Computed values

Formula; Space group; Case; Method; Remark; Result
ordered PtS0.4Se1.6; #1; V_S^{×} center (site 2 of 2), periodic cell with 30 atoms; rev-vdW-DF2; -; electronic DOS in a window of about ±0.4 eV centered on the Fermi energy 0.279 states/eV per atom
CsCl-type TaW; -; -; GGA-PBEsol; -; "electronic DOS in a window of about ±0.4 eV centered on the Fermi energy 0.746 states/eV per atom; highest Γ-point phonon frequency of the simulation cell 197.4 cm-1; mixing energy relative to W and Ta in the Im-3m structure -101.0 meV atom⁻¹"
YPbS2; P4/mmm; -; MS2; -; "electronic DOS in a window of about ±0.4 eV centered on the Fermi energy 0.443 states/eV per atom; mixing energy relative to YS and PbS in the Fm-3m structure 128.5 meV atom⁻¹"
HfMoN2; #187; -; GGA-PBEsol; -; electronic DOS in a window of about ±0.4 eV centered on the Fermi energy 0.539 states/eV per atom
InSn3; #225; -; DFT-LDA; doubtful; electronic DOS in a window of about ±0.4 eV centered on the Fermi energy 0.573 states/eV per atom
V; #229; -; SCAN; -; electronic DOS in a window of about ±0.4 eV centered on the Fermi energy 1.594 states/eV per atom
β-LiAl; -; -; GGA-PBE; -; electronic DOS in a window of about ±0.4 eV centered on the Fermi energy 0.180 states/eV per atom
CaTi2O4; #63; uniaxially strained by +0.8% along [010]; PBEsol+U; -; electronic DOS in a window of about ±0.4 eV centered on the Fermi energy 0.373 states/eV per atom
HfTiN2; P2/m; -; r2SCAN+rVV10; -; electronic DOS in a window of about ±0.4 eV centered on the Fermi energy 0.406 states/eV per atom
HfTiN; Cmmm; neutral N vacancy (next to 4 Hf and 2 Ti), 24-atom cell; optB88-vdW; -; electronic DOS in a window of about ±0.4 eV centered on the Fermi energy 0.578 states/eV per atom
TaMo; #129; superlattice period 2 + 2; r²SCAN; -; "electronic DOS in a window of about ±0.4 eV centered on the Fermi energy 0.617 states/eV per atom; orientationally averaged unscreened plasma frequency 7.452 eV; intraband plasma frequency ωp (E ∥ ab) 7.646 eV; intraband plasma frequency ωp (E ∥ c) 7.051 eV; direction-averaged resistivity scaling figure of merit (ρ0λ) 7.218 10⁻¹⁶ Ω m²; ab-plane ρ × λ 6.839 10⁻¹⁶ Ω m²"
B2 CuZn; -; -; RPBE; -; electronic DOS in a window of about ±0.4 eV centered on the Fermi energy 0.256 states/eV per atom